| compound | space group | functional | result |
|---|---|---|---|
| Y3Cu3AlIn2 | Ama2, No. 40 | DFT (r2SCAN) | unit cell volume 731.7 Å³; number of atoms in the cell 36 |
| Sn6Ge7C3 | Pm | DFT (r2SCAN) | unit cell volume (Z = 1) 388.5 Å³ |
| Pb2SnTiO6 | P4/mmm, No. 123 | DFT (PBEsol) | unit cell volume 127.8 Å³; number of formula units Z 1 |
| Li2RaPbSe4 | I-42m, No. 121 | PET-MAD-S 1.6 (machine-learned potential) | unit cell volume 473.8 Å³; number of atoms in the cell 16; volume per atom 29.61 Å³ |
| HfMnCrO6 | P312, No. 149 | MACE-MPA-0 (machine-learned potential) | unit cell volume 96.93 Å³; number of formula units Z 1 |
| rock-salt YSe | Fm-3m | MACE-MPA-0 (machine-learned potential) | unit cell volume 192.7 Å³; number of formula units Z 4 |
| HfFePd6 | P4/mmm | PET-OMat-S (machine-learned potential) | unit cell volume (8 atoms) 123.3 Å³; volume per atom 15.42 Å³ |
| CsCl-type MgLa | - | DFT (r2SCAN) | unit cell volume 62.88 Å³; number of formula units Z 1 |
| β-potassium hexafluoroaluminate | I4/m, No. 87 | DFT (r2SCAN) | unit cell volume (100 atoms) 1508 Å³ |
| ReWMo2O12 | Imm2, No. 44 | DFT (LDA) | unit cell volume 430.3 Å³; number of atoms in the cell 32 |
| GaAlAsBi | Pmc21 | DFT (r2SCAN) | unit cell volume (8 atoms) 217.5 Å³ |
| Li4AgGe | Cmcm | DFT (r2SCAN) | unit cell volume 358.6 Å³; number of atoms in the cell 24 |
| ZnInGeN3 | Pna2_1, No. 33 | DFT (r2SCAN) | unit cell volume 303.6 Å³; number of atoms in the cell 24 |
| MoWAl4 | Cmmm, No. 65 | DFT (r2SCAN) | unit cell volume 182.2 Å³; number of formula units Z 2 |
| Y2CoIr2Rh | C2/m, No. 12 | DFT (PBEsol) | unit cell volume (12 atoms) 199.6 Å³ |
| BaVN3 | Cmcm, No. 63 | DFT (r2SCAN) | unit cell volume 312.2 Å³; number of formula units Z 4; volume per atom 15.61 Å³ |
| MgScPtAg | F-43m, No. 216 | DFT (LDA) | unit cell volume (16 atoms) 266.5 Å³ |
| ordered Al0.5In0.5Te | P4/mmm, No. 123 | DFT (PBEsol) | unit cell volume (4 atoms) 107.3 Å³; volume per atom 26.82 Å³ |
| NiCu5 | P2/m | EAM (force field) | unit cell volume 70.09 Å³; number of formula units Z 1; volume per atom 11.68 Å³ |
| matlockite-type BaFBr | P4/nmm, No. 129 | DFT (PBE) | unit cell volume (Z = 2) 156.7 Å³ |
| sodium borohydride | P4_2/nmc, No. 137 | AM05 | unit cell volume (Z = 2) 111.1 Å³; volume per atom 9.259 Å³ |
| Cs2ZrO3 | Cmcm | DFT (PBE) | unit cell volume 537.1 Å³; number of atoms in the cell 24 |
| nickel | - | DFT (PBE) | unit cell volume (4 atoms) 43.50 Å³; volume per atom 10.87 Å³ |
| TiMnIrRu | P4/nmm, No. 129 | PET-OMat-S (machine-learned potential) | unit cell volume 115.2 Å³; number of atoms in the cell 8; volume per atom 14.39 Å³ |
| YSc2Al2N5 | R3m, No. 160 | PET-OMAD-S (machine-learned potential) | unit cell volume (hexagonal axes, 30 atoms) 318.1 Å³; volume per atom 10.60 Å³ |
| wurtzite magnesium selenide | - | SevenNet-0 (machine-learned potential) | unit cell volume (4 atoms) 108.1 Å³ |
| Sb2SeTe2 | R3m, No. 160 | MACE-MPA-0+D3(BJ) (machine-learned potential) | unit cell volume (hexagonal axes) 442.5 Å³; number of atoms in the cell 15; volume per atom 29.50 Å³ |
| WTaCSi | R3m, No. 160 | DFT (r2SCAN) | unit cell volume (hexagonal axes, Z = 3) 162.6 Å³ |
| LiCrS2 | I41/amd | DFT (r2SCAN) | unit cell volume (16 atoms) 251.5 Å³ |
| U3Pt3Ga8 | Immm, No. 71 | DFT (PBEsol) | unit cell volume (Z = 2) 493.6 Å³ |
| BaV10O17 | C2/c, No. 15 | r2SCAN+U | unit cell volume (112 atoms) 1213 Å³ |
| InGa2Al2P5 | I-4m2 | PET-OMat-S (machine-learned potential) | unit cell volume 438.1 Å³; number of formula units Z 2; volume per atom 21.90 Å³ |